DFT results

Task: estimate the SOGGA11 result for IrPt2 (C2/m).
Answer: unit-cell volume (Z = 2) 89.25 Å³

Q: What does r²SCAN give for Ba3Sr5Mg (Imm2)?
A: The unit-cell volume (18 atoms) is 967.1 Å³ and the volume per atom is 53.73 Å³.

Task: estimate the GGA-PBEsol result for Sn3GaN (Cmcm).
Answer: unit-cell volume (20 atoms) 405.2 Å³

Q: What does r2SCAN+rVV10 give for Sr2HgUS5 (Cmc21)?
A: The unit-cell volume (Z = 4) is 884.9 Å³.

Task: estimate the r2SCAN+SOC result for ordered CaCuSb0.25As0.75 (I4mm).
Answer: unit-cell volume 487.4 Å³, number of atoms in the cell 24 and volume per atom 20.31 Å³

Task: estimate the r²SCAN result for SrMnCuGe2 (I-4m2).
Answer: unit-cell volume (10 atoms) 194.5 Å³ and volume per atom 19.45 Å³

Q: What does r2SCAN+rVV10 give for Ga4SnTe7 (Pc)?
A: The unit-cell volume (24 atoms) is 801.6 Å³ and the volume per atom is 33.40 Å³.

Q: What does r2SCAN+rVV10 give for NiCu2Al (P4/mmm)?
A: The unit-cell volume is 46.06 Å³, the number of formula units Z is 1 and the volume per atom is 11.52 Å³.

Q: What does r²SCAN give for Fe3Ni2Rh (Cmmm)?
A: The unit-cell volume (Z = 4) is 286.3 Å³.

Task: estimate the GGA-PBEsol result for TaTiSb (P4/nmm).
Answer: unit-cell volume 110.1 Å³, number of formula units Z 2 and volume per atom 18.36 Å³

Task: estimate the PBE0 result for Zr2SnC MAX phase.
Answer: unit-cell volume (8 atoms) 142.5 Å³ and volume per atom 17.81 Å³

Task: estimate the AM05 result for NaLiSc2Te4 (P4/mmm).
Answer: unit-cell volume 205.2 Å³ and number of formula units Z 1